DFT-r2SCAN run on Sr6HfO8 (Fm-3m) finished: unit cell volume (Z = 4) = 1040 Å³, volume per atom = 17.34 Å³
DFT-PBE run on Mn3Ir5C2 (Amm2) finished: unit cell volume = 518.4 Å³, number of atoms in the cell = 40
r2SCAN+rVV10 run on potassium zirconium sulfide (K2Zr2S5) (C2/m, no. 12) finished: unit cell volume = 955.1 Å³, number of atoms in the cell = 36, volume per atom = 26.53 Å³
optPBE-vdW run on VMn3Ga2C2 (P3m1) finished: unit cell volume = 91.55 Å³, number of formula units Z = 1, volume per atom = 11.44 Å³